First-principles data

CuIn5 in I4/mcm
functional: r²SCAN
computed band-gap energy: 0.0 eV

O40Pd7Se16Zn in P-1
functional: HSE06+D3
computed band-gap energy: 3.1 eV

Ru5Si4Ti in P4/mmm, (110) surface, d_slab = 4.2 Å
functional: r2SCAN+SOC
computed band-gap energy: 0.0 eV

Ca2GeLaN in P4/mbm
functional: r²SCAN
computed band-gap energy: 0.0 eV

AlBaGaH2 in P3m1
functional: r²SCAN
computed band-gap energy: 0.0 eV

BeTe4Zn3 in I-42m
functional: DD-r2SCANH with spin-orbit coupling
computed band-gap energy: 2.7 eV

F2K in R-3m
functional: HSE06
computed band-gap energy: 2.7 eV

B4In2PSb5 in P3m1, -0.75% biaxial strain parallel to (0001)
functional: HSE06
computed band-gap energy: 0.0 eV

Br9Cr2In3 in P3m1
functional: r2SCAN+U+rVV10
computed band-gap energy: 1.4 eV

La6MoO12 in R-3
functional: HSE06
computed band-gap energy: 3.7 eV

KRuO3 in R-3, +4.5% biaxial strain in the (0001) plane, other dimensions held
functional: OFR2
computed band-gap energy: 0.0 eV

double perovskite La2MgO6Rh
functional: r²SCAN
computed band-gap energy: 0.1 eV

LiO2Tl in I41/amd
functional: HSE06
computed band-gap energy: 1.2 eV

BiFe2O8Sb in Immm, uniaxially strained by +1.6% along [100]
functional: HSE06
remark: doubtful: the k-points may have missed a band edge, or a crossing of bands
computed band-gap energy: 2.1 eV

Cl3HgNp in P-1
functional: r2SCAN+rVV10
computed band-gap energy: 1.8 eV

2H-NiO3Sr
functional: GW (G₀W₀@r2SCAN)
computed band-gap energy: 2.8 eV

AlLi2Mg12O16Sc in P4/mmm
functional: DD-r2SCANH
computed band-gap energy: 8.9 eV

VTiSi4 in F222, -3% biaxial strain in the (001) plane
functional: PBEsol
computed band-gap energy: 0.0 eV

Hg2MgZnSe4 in Aem2
functional: PBEsol
computed band-gap energy: 0.2 eV

ordered BeSiAs0.5P1.5 in C2
functional: r²SCAN
computed band-gap energy: 1.3 eV

La2NiAgZn in P21/m, (001) surface, 13.8 Å film
functional: HSE06
computed band-gap energy: 0.0 eV

Nb2Mn3Be in R-3m
functional: PBEsol
computed band-gap energy: 0.0 eV

α-SSn, uniaxially strained by -1.5% along [010]
functional: B3PW91
computed band-gap energy: 1.8 eV
experiment: unstrained SSn (orthorhombic, Pnma): band gap = 1.11 eV (single crystal, 77 K, indirect, optical absorption)

InLaSe2 in Amm2
functional: HSE06
computed band-gap energy: 0.3 eV

CErF2Ho in P3m1
functional: HSE06
remark: 4f levels left out
computed band-gap energy: 1.9 eV

ordered In0.75Al0.25P0.75Sb0.25 in Cm
functional: HLE16
computed band-gap energy: 0.5 eV

Hg2MgS6Zn3 in P3m1, pressurized to 2 GPa
functional: GW (G₀W₀@HSE06)
computed band-gap energy: 2.2 eV

Cs2SiP2 in Ibam
functional: HSE06
computed band-gap energy: 2.0 eV

Cl6CsIn2Np in R3
functional: HSE06
computed band-gap energy: 3.6 eV

BiClHgO2 in C2/c
functional: HSE06
computed band-gap energy: 3.0 eV

GaRuSr2 in R3m, pressurized to 1.5 GPa
functional: HSEsol
computed band-gap energy: 0.0 eV

Tl4Al2SiTe2S5 in P-1
functional: HSE06
computed band-gap energy: 1.5 eV